Computed values

## BiCs3Br6 (I4/m, No. 87)
r2SCAN+rVV10 results
volume of the unit cell (20 atoms): 878.8 Å³
volume per atom: 43.94 Å³

## Cd2AlPN4 (Pmn21)
DFT (PBEsol) results
unit cell volume (16 atoms): 191.5 Å³
volume per atom: 11.97 Å³

## C16H20N2O8 (P-1)
r2SCAN+rVV10 results
unit cell volume: 386.9 Å³
number of formula units Z: 1

## Sc4AsSe4 (I4/m, No. 87)
DFT (PBEsol) results
cell volume (18 atoms): 388.1 Å³
volume per atom: 21.56 Å³

## CaSiF6 (R-3m)
r2SCAN meta-GGA results
volume of the conventional unit cell (hexagonal axes): 257.5 Å³
number of formula units Z: 3

## Al3Cu5Cs4F24 (C2/m, No. 12)
r2SCAN+U results
cell volume V: 1042 Å³
number of formula units Z: 2
volume per atom: 14.47 Å³

## Ga2PdCuSr (I-4m2, No. 119)
DFT (PBEsol) results
cell volume V (Z = 2): 192.1 Å³

## ordered SrRu2GeAs0.5P0.5 (Amm2, No. 38)
GAM results
unit-cell volume: 383.0 Å³
number of atoms in the cell: 20

## Al2Ho3 (P4_2/mnm, No. 136)
r2SCAN meta-GGA results
unit cell volume (Z = 4): 504.4 Å³

## NbSe2IBr (P-1, No. 2)
rev-vdW-DF2 results
volume of the unit cell: 284.8 Å³
number of atoms in the cell: 10

## PdSi2 (Fm-3m, No. 225)
r2SCAN meta-GGA results
cell volume V (12 atoms): 191.8 Å³

## Sn2Li2Se3 (C2/m, No. 12)
r2SCAN meta-GGA results
unit-cell volume: 346.6 Å³
number of formula units Z: 2

## Fe2MgY (P4mm, No. 99)
r2SCAN meta-GGA results
unit cell volume: 243.7 Å³
number of formula units Z: 3
volume per atom: 20.31 Å³

## TiLaRbO4 (Pnma, No. 62)
r2SCAN meta-GGA results
volume of the conventional unit cell: 448.6 Å³
number of formula units Z: 4
volume per atom: 16.02 Å³

## Hf2N2S (P-3m1)
DFT (PBEsol) results
unit cell volume: 69.38 Å³
number of atoms in the cell: 5
volume per atom: 13.88 Å³

## La2SbO2 (I4/mmm)
MACE-MPA-0 (machine-learned potential) results
cell volume V (10 atoms): 229.0 Å³

## KSrLaBr6 (P-31c)
r2SCAN+rVV10 results
unit cell volume (Z = 2): 695.9 Å³
volume per atom: 38.66 Å³

## BeZnO2 (P3m1)
PET-MAD-S 1.6 (machine-learned potential) results
volume of the unit cell (Z = 1): 37.00 Å³
volume per atom: 9.250 Å³

## NbTi3O8 (C222)
DFT (PBEsol) results
cell volume (Z = 2): 282.1 Å³

## Sn2NbTe3SSe2 (Cm, No. 8)
HSE06+D3(BJ) results
unit cell volume: 479.1 Å³
number of formula units Z: 2

## NiIrMnTa (Pmmm, No. 47)
PET-OMat-S (machine-learned potential) results
volume of the unit cell (4 atoms): 55.06 Å³

## Sn3HfGe2Si2O16 (P1, No. 1)
DFT (PBEsol) results
cell volume V (Z = 1): 415.7 Å³
volume per atom: 17.32 Å³

## PtMo3 (P6_3/mmc, No. 194)
r2SCAN meta-GGA results
conventional cell volume (Z = 2): 124.3 Å³

## ordered AlTe0.25S0.25Se0.5 (P3m1, No. 156)
PBE+D3(BJ) results
cell volume V (8 atoms): 200.9 Å³